compound & symmetry & case & theory & remark & result & measured \\
\hline
YNi$_{3}$B$_{2}$ & P6/mmm & in the unit cell of YRh$_{3}$B$_{2}$ & GGA-PBEsol & - & C$_{33}$ 143.0 GPa; C$_{44}$ 72.99 GPa; highest spin moment of any atom 0.000 μ_B; isotropic Poisson ratio (VRH) 0.251; longitudinal wave speed c$_{L}$ in a polycrystal 5.048 km/s; polycrystalline transverse sound velocity 2.910 km/s & - \\
YAlO3 & Pnma & - & MS2 & - & C$_{33}$ 382 GPa; C$_{44}$ 144 GPa; C$_{66}$ 166 GPa & - \\
GdAlO3 perovskite & Pnma & - & BEEF-vdW & - & C$_{33}$ 351 GPa; C$_{44}$ 132 GPa; C$_{66}$ 146 GPa & - \\
Ti$_{2}$VIr$_{3}$ & P4/mmm & - & GGA-PBEsol & - & C$_{33}$ 393.7 GPa; C$_{44}$ 89.11 GPa; isotropic Poisson ratio (VRH) 0.343; longitudinal wave speed c$_{L}$ in a polycrystal 5.256 km/s; polycrystalline transverse sound velocity 2.567 km/s; θ$_{D}$ from the mean sound velocity 354.3 K & - \\
inverse spinel Fe$_{3}$O$_{4}$ & - & - & revPBE+D3 & D3 may have made this false & C$_{33}$ 233 GPa; C$_{44}$ 57.5 GPa; C$_{66}$ 57.5 GPa & C44 = 97.1 GPa (magnetite, single crystal, 298 K) \\
LaKF$_{4}$ & P4/mmm & - & PBEsol+U+D3(BJ) & - & C$_{33}$ 84.31 GPa; C$_{44}$ 25.47 GPa; isotropic Poisson ratio (VRH) 0.286; longitudinal wave speed c$_{L}$ in a polycrystal 4.973 km/s; polycrystalline transverse sound velocity 2.722 km/s; θ$_{D}$ from the mean sound velocity 355.5 K & - \\
BaPt$_{3}$Si & P4/nmm & - & GGA-PBEsol & - & C$_{33}$ 215.4 GPa; C$_{44}$ 64.52 GPa; isotropic Poisson ratio (VRH) 0.322; longitudinal wave speed c$_{L}$ in a polycrystal 4.009 km/s; polycrystalline transverse sound velocity 2.056 km/s; θ$_{D}$ from the mean sound velocity 255.8 K & - \\
TiSiO$_{4}$ & I$\bar{4}$ & - & GGA-PBEsol & - & C$_{33}$ 127.5 GPa; C$_{44}$ 32.95 GPa; isotropic Poisson ratio (VRH) 0.386; longitudinal wave speed c$_{L}$ in a polycrystal 8.520 km/s; polycrystalline transverse sound velocity 3.675 km/s; θ$_{D}$ from the mean sound velocity 450.9 K & - \\
Mg$_{2}$PdSn$_{2}$ & I4$_{1}$/amd & - & GGA-PBEsol & - & C$_{33}$ 81.13 GPa; C$_{44}$ 45.34 GPa; isotropic Poisson ratio (VRH) 0.318; longitudinal wave speed c$_{L}$ in a polycrystal 4.211 km/s; polycrystalline transverse sound velocity 2.175 km/s; θ$_{D}$ from the mean sound velocity 261.9 K & - \\
RhPt$_{4}$Cu$_{7}$ & P$\bar{3}$m1 & - & HSEsol & - & C$_{33}$ 317.7 GPa; C$_{44}$ 57.59 GPa; isotropic Poisson ratio (VRH) 0.325 & - \\
Rb2NaRhBr6 & P-3m1 & - & GGA-PBEsol & - & C$_{33}$ 16.54 GPa; C$_{44}$ 2.94 GPa; isotropic Poisson ratio (VRH) 0.255; longitudinal wave speed c$_{L}$ in a polycrystal 2.053 km/s; polycrystalline transverse sound velocity 1.177 km/s; θ$_{D}$ from the mean sound velocity 121.9 K & - \\